DFT results

## intermetallic AgNiPdSn (P3m1, #156)
PBEsol results
volume of the conventional unit cell (Z = 1): 71.62 Å³

## ThRu2SiP (P4/mmm, #123)
r²SCAN results
volume of the conventional unit cell (10 atoms): 169.1 Å³